First-principles data

[r²SCAN] Hg5Cs2 (C2/m): electronic density of states at the Fermi level N(E_F) = 0.42 per eV per atom
[r²SCAN] Pa3Fr4O10 (I4/mmm): electronic density of states at the Fermi level N(E_F) = 0.37 per eV per atom
[r²SCAN] IrBa2N2 (I4/mmm): electronic density of states at the Fermi level N(E_F) = 0.59 per eV per atom
[r²SCAN+rVV10] Sn5Se7 (C2/m): electronic density of states at the Fermi level N(E_F) = 0.19 per eV per atom
[r²SCAN] Cu2Ni15La2 (R-3m): electronic density of states at the Fermi level N(E_F) = 1.00 per eV per atom
[r²SCAN] Au2ScCa (P4/mmm): electronic density of states at the Fermi level N(E_F) = 0.67 per eV per atom
[r²SCAN+U] Cr3YRa2O8 (P4/mmm): electronic density of states at the Fermi level N(E_F) = 0.12 per eV per atom
[r²SCAN] MgSc3N (Cm): electronic density of states at the Fermi level N(E_F) = 0.68 per eV per atom
[r²SCAN] HfSc3As4 (Cmmm): electronic density of states at the Fermi level N(E_F) = 0.22 per eV per atom
[r²SCAN] IrNb8 (I4/mmm): electronic density of states at the Fermi level N(E_F) = 0.78 per eV per atom
[r²SCAN] Ni5SiP (P4/mmm): electronic density of states at the Fermi level N(E_F) = 0.60 per eV per atom
[r²SCAN+rVV10] Ba4Bi5As2 (P2/m): electronic density of states at the Fermi level N(E_F) = 0.38 per eV per atom
[r²SCAN] RhRuP (Pnma): electronic density of states at the Fermi level N(E_F) = 0.49 per eV per atom
[r²SCAN] Au10Mg (C2/m): electronic density of states at the Fermi level N(E_F) = 0.26 per eV per atom
[r²SCAN] Al6NbTi (P4/mmm): electronic density of states at the Fermi level N(E_F) = 0.26 per eV per atom
[r²SCAN] Co3MgLa6 (Cmc2_1): electronic density of states at the Fermi level N(E_F) = 0.78 per eV per atom
[r²SCAN] InIrRh2B (P4/mmm): electronic density of states at the Fermi level N(E_F) = 0.60 per eV per atom
[r²SCAN] ZnRhCa3 (Pmmn): electronic density of states at the Fermi level N(E_F) = 0.51 per eV per atom
[r²SCAN] ScVAs (Pnma): electronic density of states at the Fermi level N(E_F) = 0.52 per eV per atom
[r²SCAN] MoTa2 (Cmcm): electronic density of states at the Fermi level N(E_F) = 0.76 per eV per atom
[r²SCAN+rVV10] TiU2K2Se6 (C2/m): electronic density of states at the Fermi level N(E_F) = 0.23 per eV per atom
[r²SCAN] Mg6CrS8 (Fm-3m): electronic density of states at the Fermi level N(E_F) = 0.68 per eV per atom
[r²SCAN] Al3Ag6Mg (P2_1/m): electronic density of states at the Fermi level N(E_F) = 0.22 per eV per atom
[r²SCAN+rVV10] Y8Ge3AsTe3 (R-3m): electronic density of states at the Fermi level N(E_F) = 0.28 per eV per atom
[r²SCAN] AlGa2Ca8 (Immm): electronic density of states at the Fermi level N(E_F) = 0.31 per eV per atom
[r²SCAN+rVV10] Tl3Se4H4 (P-1): electronic density of states at the Fermi level N(E_F) = 0.15 per eV per atom
[r²SCAN] Y2Cu7Al12 (P-3): electronic density of states at the Fermi level N(E_F) = 0.30 per eV per atom
[r²SCAN] Zn3RhCa2 (P6_3/mmc): electronic density of states at the Fermi level N(E_F) = 0.56 per eV per atom
[r²SCAN] Th2Pt3CuAl4 (P-4m2): electronic density of states at the Fermi level N(E_F) = 0.59 per eV per atom
[r²SCAN] ordered Hf0.75Zr0.25Ir3 (P4/mmm): electronic density of states at the Fermi level N(E_F) = 0.67 per eV per atom
[r²SCAN] Pd3ScSi2 (C2/m): electronic density of states at the Fermi level N(E_F) = 0.51 per eV per atom
[r²SCAN] AlMo2C MAX phase (P6_3/mmc): electronic density of states at the Fermi level N(E_F) = 0.43 per eV per atom